Simulation summary

tetragonal CuNiPt2 in I4/mmm by DFT-r2SCAN -> calculated band gap including spin-orbit coupling 0.00 eV
trigonal Au3InSc2 in P-3m1 by DFT-r2SCAN -> calculated band gap including spin-orbit coupling 0.00 eV
orthorhombic AgHf3N in Cmcm by DFT-r2SCAN -> calculated band gap including spin-orbit coupling 0.00 eV
orthorhombic CaLaPtSi3 in Fmmm by DFT-r2SCAN -> calculated band gap including spin-orbit coupling 0.00 eV
ScxY1−xVO4 (x = 0.5) in I4_1/amd, random alloy by DFT-HSE06 -> calculated band gap including spin-orbit coupling 4.29 eV, calculated bowing parameter b of the energy gap 0.13 eV
tetragonal GaSbZr4 in P4/mcc by DFT-r2SCAN -> calculated band gap including spin-orbit coupling 0.00 eV
Pt4B in P4/nmm by DFT-r2SCAN -> calculated band gap including spin-orbit coupling 0.00 eV
Ga1.958Lu0.042O3 in C2/m, random alloy by DFT-HSE06 -> calculated band gap including spin-orbit coupling 4.07 eV, calculated Eg^dir 4.19 eV
Y6SnTe3S2 in C2/m by DFT-HSE06 -> calculated band gap including spin-orbit coupling 0.00 eV
monoclinic Au2Ba8Pt in C2/m by DFT-r2SCAN -> calculated band gap including spin-orbit coupling 0.00 eV
Sr2LaAl2Sb4 in C2/m by r²SCAN+rVV10 -> calculated band gap including spin-orbit coupling 0.00 eV
tetragonal Ag4As3Ba2Sb in P-4m2 by DFT-r2SCAN -> calculated band gap including spin-orbit coupling 0.00 eV
KCr5Te8 in C2/m by r²SCAN+rVV10 -> calculated band gap including spin-orbit coupling 0.00 eV
SbP2 in C2/m by DFT-HSE06 -> calculated band gap including spin-orbit coupling 0.00 eV
orthorhombic AuCoCuLa2 in Cmcm by DFT-r2SCAN -> calculated band gap including spin-orbit coupling 0.00 eV
rhombohedral Ba2CuIr in R3m by r²SCAN+rVV10 -> calculated band gap including spin-orbit coupling 0.00 eV